Computed values

MgCdSe$_{2}$ (Pna2$_{1}$, orthorhombic) was studied in r2SCAN, where its volume of the conventional unit cell equals 439.2 Å³ and its number of formula units Z equals 4.